Computed values

[DFT-r2SCAN] ZrTaAg(100) surface [P4/nmm], film 8.5 angstroms in thickness: average nearest-neighbor distance ⟨d_NN⟩ = 2.820 Å, extent of the slab's atomic coordinates along the surface normal = 7.028 Å, minimum atomic pair distance r_min = 2.700 Å
[DFT-r2SCAN] Au8Sn(001) surface [I4/mmm], film 4.1 angstroms in thickness: average nearest-neighbor distance ⟨d_NN⟩ = 2.824 Å, extent of the slab's atomic coordinates along the surface normal = 2.507 Å, minimum atomic pair distance r_min = 2.803 Å
[DFT-r2SCAN] Ag2ZnPbS4 [I-4], -1.5% (001) biaxial strain, out-of-plane dimension fixed: average nearest-neighbor distance ⟨d_NN⟩ = 2.391 Å, minimum first-shell distance around Ag = 2.512 Å, maximum first-shell Ag–neighbour separation r_max = 2.515 Å
[DFT-HSE06] CdCN2 [R-3m], +3% shear strain between [0001] and [11-20]: average nearest-neighbor distance ⟨d_NN⟩ = 1.515 Å, minimum first-shell distance around C = 1.226 Å, maximum first-shell C–neighbour separation r_max = 1.226 Å
[DFT-r2SCAN] YNi2Cu4(101) surface [I4/mmm], film 11.3 angstroms in thickness: average nearest-neighbor distance ⟨d_NN⟩ = 2.424 Å, extent of the slab's atomic coordinates along the surface normal = 9.866 Å, minimum atomic pair distance r_min = 2.339 Å
[r²SCAN+rVV10] ordered HfS1.25Te0.75 [P3m1], with the lattice vectors of Ti4S5Te3: average nearest-neighbor distance ⟨d_NN⟩ = 2.611 Å, first-shell ⟨d⟩ at the Hf site = 2.595 Å
[DFT-PBEsol] Sr5Sn2, (001) film, about 8 Å thick, with Al for the outermost Sn: average nearest-neighbor distance ⟨d_NN⟩ = 3.261 Å, distance between the outermost atomic planes = 6.939 Å, nearest-neighbor distance between a substituted site and the rest of the film = 3.129 Å
[HSE06+D3] HfSnS4 [P2_1/m], two-dimensional structure, number of layers: 2: average nearest-neighbor distance ⟨d_NN⟩ = 2.526 Å, distance between the outermost atomic planes = 9.126 Å, average spacing between neighboring layers = 6.111 Å
[DFT-r2SCAN] In4HgSe3(010) surface [Pmn2_1], film 8.0 angstroms in thickness: average nearest-neighbor distance ⟨d_NN⟩ = 2.709 Å, extent of the slab's atomic coordinates along the surface normal = 6.171 Å, minimum atomic pair distance r_min = 2.575 Å
[DFT-HSE06] ordered Mg0.4Cd0.6S0.6Te0.4(11-20) surface [R3m], film 8.5 angstroms in thickness: average nearest-neighbor distance ⟨d_NN⟩ = 2.518 Å, extent of the slab's atomic coordinates along the surface normal = 7.582 Å, minimum atomic pair distance r_min = 2.365 Å
[DFT-r2SCAN] CsSbBr6 [R-3], on the lattice of CsSbCl6: average nearest-neighbor distance ⟨d_NN⟩ = 2.701 Å, first-shell ⟨d⟩ at the Br site = 2.566 Å
[DFT-PBEsol] HfTa2NbC4 [Pmmm], with the lattice vectors of VTa2NbC4: average nearest-neighbor distance ⟨d_NN⟩ = 2.180 Å, average distance from the Hf site to its 6 nearest neighbors = 2.197 Å
[DFT-HSE06] ordered SrSe0.25Te0.75 [Cmmm], +2.4% uniaxial deformation along [100], cell otherwise fixed: average nearest-neighbor distance ⟨d_NN⟩ = 3.273 Å, minimum first-shell distance around Te = 3.298 Å, maximum first-shell Te–neighbour separation r_max = 3.403 Å
[DFT-r2SCAN] Hf2AlSi2(100) surface [Immm], film 5.7 angstroms in thickness: average nearest-neighbor distance ⟨d_NN⟩ = 2.589 Å, extent of the slab's atomic coordinates along the surface normal = 4.208 Å, minimum atomic pair distance r_min = 2.388 Å
[DFT-HSE06] TlAuSe [Cmcm], with the lattice vectors of KAuSe: average nearest-neighbor distance ⟨d_NN⟩ = 2.704 Å, average distance from the Tl site to its 13 nearest neighbors = 3.763 Å
[DFT-PBEsol] NiCo2Se4(010) surface [C2/m], film 5.3 angstroms in thickness: average nearest-neighbor distance ⟨d_NN⟩ = 2.280 Å, extent of the slab's atomic coordinates along the surface normal = 4.000 Å, minimum atomic pair distance r_min = 2.243 Å
[r²SCAN+rVV10] 2H-WSe2 [P6_3/mmc], +4.5% (0001) biaxial strain, out-of-plane dimension fixed: average nearest-neighbor distance ⟨d_NN⟩ = 2.565 Å, minimum first-shell distance around Se = 2.565 Å, maximum first-shell Se–neighbour separation r_max = 2.565 Å
[DFT-PBEsol] MgY8S4 [I4/m], (101) surface, 3.7 Å film: average nearest-neighbor distance ⟨d_NN⟩ = 2.686 Å, extent of the slab's atomic coordinates along the surface normal = 2.822 Å, minimum atomic pair distance r_min = 2.624 Å
[DFT-r2SCAN] ordered TiPdCuGa0.5Al0.25In0.25 [I-42m], with the lattice vectors of Zr4Pd4Cu4Ga2AlIn: average nearest-neighbor distance ⟨d_NN⟩ = 2.689 Å, first-shell ⟨d⟩ at the Ti site = 2.874 Å
[r²SCAN+D3(BJ)] ordered ZrPtSe3.5Te0.5 [P3m1], under +2.4% shear between [1-100] and [11-20]: average nearest-neighbor distance ⟨d_NN⟩ = 2.612 Å, minimum first-shell distance around Te = 2.608 Å, maximum first-shell Te–neighbour separation r_max = 2.618 Å
[DFT-HSE06] Ag2Pb2S3 [C2/m], with the lattice vectors of Na2Pb2S3: average nearest-neighbor distance ⟨d_NN⟩ = 2.682 Å, average distance from the Ag site to its 4 nearest neighbors = 2.717 Å
[DFT-HSE06] CsGaSe2(001) surface [C2/c], film 11.3 angstroms in thickness: average nearest-neighbor distance ⟨d_NN⟩ = 2.694 Å, extent of the slab's atomic coordinates along the surface normal = 10.28 Å, minimum atomic pair distance r_min = 2.230 Å
[DFT-r2SCAN] SrMg3Cu2 [P6/mmm], with the lattice vectors of SrMg3Ag2: average nearest-neighbor distance ⟨d_NN⟩ = 2.981 Å, average distance from the Cu site to its 6 nearest neighbors = 2.879 Å
[DFT-HSE06] Rb5CuSbAs [R3m], with the lattice vectors of Cs5CuSbAs: average nearest-neighbor distance ⟨d_NN⟩ = 3.270 Å, first-shell ⟨d⟩ at the Rb site = 4.233 Å